formula & symmetry & system & method & remark & heat of solution from its element [eV] \\
\hline
MnPt & P4/mmm & dilute Ge solute & DFT-r2SCAN & it replaces Mn; with a chemical potential of -1.23 eV for the replaced atom & 0.35 \\
Cu3Au-type Mn$_{3}$Ge & - & Sc as a dilute alloying solute & DFT-r2SCAN & it replaces Mn; with a chemical potential of -0.05 eV for the replaced atom & -0.24 \\
tetragonal Ti$_{2}$Ag & I4/mmm & Pd as a dilute alloying solute & DFT-r2SCAN & it replaces Ag; with a chemical potential of -0.13 eV for the replaced atom & -1.25 \\
cubic Cu$_{7}$Ag & Fm$\bar{3}$m & Bi as a dilute alloying solute & DFT-r2SCAN & it replaces Cu; with a chemical potential of 0.0 eV for the replaced atom & 1.14 \\
tetragonal LaRu$_{2}$As$_{2}$ & I4/mmm & Si as a dilute alloying solute & DFT-r2SCAN & it replaces As; with a chemical potential of -0.68 eV for the replaced atom & -1.09 \\
rhombohedral Ni$_{3}$Rh$_{3}$S$_{8}$ & R$\bar{3}$m & Ir as a dilute alloying solute & DFT-r2SCAN & it replaces Rh; with a chemical potential of -0.93 eV for the replaced atom & -0.63 \\
tetragonal V$_{5}$Si$_{3}$ & I4/mcm & Ga as a dilute alloying solute & DFT-r2SCAN & it replaces Si; with a chemical potential of -1.19 eV for the replaced atom & -0.19 \\
Cr$_{2}$AlC MAX phase & - & Zr as a dilute alloying solute & DFT-r2SCAN & it replaces Cr; with a chemical potential of -0.06 eV for the replaced atom & -0.06 \\